DFT results

Q: What does r2SCAN give for zinc-blende BeSe (600 K)?
A: The phononic part of the thermal conductivity is 51 W/(m K), the κL (isotopically pure) is 73 W/(m K), the lattice thermal conductivity at a crystallite size of 100 nm is 27 W/(m K), the lattice contribution to the thermal diffusivity is 22 mm²/s, the isochoric heat capacity per unit volume is 2.26 MJ/(m³ K) and the heat-capacity-weighted anharmonic phonon linewidth as a percentage of frequency is 0.70.

Task: estimate the r2SCAN result for Ag2Mn3V3O12(001) [C2/c, monoclinic] (terminated by O over O and MnVO).
Answer: WF 5.1 eV

Task: estimate the r2SCAN+rVV10 result for amorphous Hf80Mg12Sr8 oxynitride with 6% N (remark: a learned potential made the glass).
Answer: vibrational specific heat (harmonic, T = 500 K) 0.340 kJ/(kg K) and vibrational specific heat (harmonic, T = 600 K) 0.351 kJ/(kg K)

Q: What does WC give for Rh3Zn2Bi [P-3m1, trigonal]?
A: The electronic DOS in a window of about ±0.2 eV centered on the Fermi energy is 0.508 states/eV per atom.

Q: What does r2SCAN+rVV10 give for AgMg2GeTe4 [I-42m, tetragonal]?
A: The heat of formation is -0.5 eV per atom.

Q: What does r2SCAN give for Hf2ZrIr6Pt3 [C2/m, monoclinic] (under biaxial strain of -1.5% in the (001) plane)?
A: The lowest zone-centre optic mode frequency (negative when imaginary) is 91.11 cm⁻¹.

Q: What does r2SCAN+U give for CrUO4 [Pbcn, orthorhombic]?
A: The frequency of the highest phonon mode is 725 cm⁻¹, the mean vibrational frequency is 352 cm⁻¹, the TD derived from the average phonon frequency is 675 K, the largest gap in the phonon spectrum is 29 cm⁻¹, the ZPE is 65.4 meV atom⁻¹ and the specific heat capacity at constant volume cV (T = 298 K) is 0.327 kJ/(kg K).

Task: estimate the r2SCAN result for CaCu3Ga4 [P4/mmm].
Answer: average Bader volume of Ca 13.9 Å³, average Bader volume of Cu 17.2 Å³ and average Bader volume of Ga 17.2 Å³